Calculated properties

| formula | space group | case | method | remark | result |
|---|---|---|---|---|---|
| tetragonal Zn2Ir2Th | P4/mmm | - | r²SCAN | - | Drude plasma energy ħΩ_p 4.44 eV; root-mean-square Fermi velocity 6.14 ×10⁵ m/s; ρ0 × λ 16.2 ×10⁻¹⁶ Ω m²; lowest free-carrier plasma energy 3.67 eV; highest plasma frequency ωp in any direction 4.78 eV; product of resistivity and electron mean free path along the most favourable axis 13.9 ×10⁻¹⁶ Ω m² |
| cubic P2SeO7 | Pa-3 | - | r²SCAN | has imaginary modes | softest phonon mode frequency (negative if unstable) -153 cm⁻¹; highest phonon frequency ω_max 1234 cm⁻¹ |
| orthorhombic BaCuPO4F | P212121 | - | r2SCAN and HSE06 | - | maximum longitudinal piezoelectric stress coefficient 0.05 C/m2; max. longitudinal piezo coefficient d 0.3 pC/N; largest piezoelectric shear constant d 3.4 pC/N; absolute hydrostatic piezoelectric constant dh 0.0 pC/N; highest longitudinal piezoelectric coefficient g 3.5 mV m/N; highest electromechanical coupling constant K² (thickness mode) 0.0 % |
| amorphous 46.4GeO2-29.8TiO2-10.5Nb2O5-13.3HfO2 (mol%) | - | - | r2SCAN+rVV10 | a learned potential made the glass | mass density ρm 4.61 g/cm³ |
| monoclinic ordered Zr0.5Ti0.5O2 | P2/c | (10-1) slab, outermost layer O, subsurface ZrTiO2 | r²SCAN | - | outward shift δz of outer O atoms with respect to mid-slab 0.18 Å |
| CoNi3Si4 | P21/m | - | r²SCAN | metallic, and in good metals electrons carry most of the heat | B/G ratio 2.10; vl 7.12 km/s; shear sound velocity 3.84 km/s; average sound velocity 4.29 km/s; Debye temperature θD 561 K; minimal lattice thermal conductivity (k_min) 1.6 W m⁻¹ K⁻¹ |
| orthorhombic C2H2AgClN2S2 | P212121 | - | r2SCAN+rVV10 | - | exfoliation energy per unit area 19.7 meV/Å²; energy cost per atom of exfoliating a layer 32 meV atom⁻¹; monolayer ionization potential 6.04 eV; electron affinity (EA) of a single layer 3.54 eV |
| monoclinic BiNaCl4 | P2/c | - | G₀W₀@r2SCAN (with r2SCAN's spin-orbit coupling added) | - | calculated lowest direct energy gap at the G0W0 level including spin–orbit interaction 4.79 eV; calculated energy of the minimum direct gap above Eg in G₀W₀ with SO coupling 0.28 eV |
| LaMg4Ge2 | P42/mnm | - | r²SCAN | - | nearest-neighbour bond length d(Mg–Ge) 2.77 Å; nearest-neighbour bond length d(La–Ge) 3.26 Å |
| orthorhombic PtPdS2 | Pmmm | at 300 K | r²SCAN | - | lattice thermal conductivity 52 W m⁻¹ K⁻¹; κL (isotopically pure) 57 W m⁻¹ K⁻¹; polycrystalline lattice thermal conductivity (100 nm grain size) 21 W m⁻¹ K⁻¹; phonon thermal diffusivity 27 mm²/s; CV 1.93 MJ/(m³ K); anharmonic linewidth/frequency (heat-capacity-weighted, %) 0.29 |
| cubic SnBa3S4 | Pm-3m | - | r2SCAN+rVV10 shifted to the HSE06 gap | - | static refractive index n(0) 2.73; electronic contribution to the dielectric constant 7.45; index of refraction at 589 nm 3.48; direct-transition absorption onset at α = 1 × 10⁴ cm⁻¹ 1.43 eV; calculated optical absorption onset relative to Eg 0.03 eV; direct-transition absorption onset at α = 10 × 10⁴ cm⁻¹ 1.99 eV |
| tetragonal RhFeGe | P4/nmm | - | r²SCAN | - | absolute value of the nuclear quadrupole coupling constant of germanium 14.1 MHz; position of the highest-frequency peak in the germanium NQR spectrum 2.34 MHz |
| MgSiO3 | Pbcn | at 600 K | r²SCAN | - | median mean free path of heat carriers 3.9 nm; median heat-carrier speed 3.8 km/s; median phonon lifetime (heat-carrying modes) 1.0 ps |
| Y3CoAl3Sn2 | P-62m | - | r²SCAN | - | bulk modulus 79 GPa |
| orthorhombic TaBr2F2 | Immm | - | r2SCAN+rVV10 | - | hole effective mass along the c axis 2.2 mₑ; a-axis hole effective mass 4.5 mₑ |
| tetragonal GaNbRh2 | I4/mmm | - | r²SCAN | - | Drude plasma energy ħΩ_p 3.23 eV; root-mean-square Fermi velocity 4.10 ×10⁵ m/s; ρ0 × λ 22.6 ×10⁻¹⁶ Ω m²; lowest free-carrier plasma energy 2.24 eV; highest plasma frequency ωp in any direction 4.60 eV; product of resistivity and electron mean free path along the most favourable axis 13.1 ×10⁻¹⁶ Ω m² |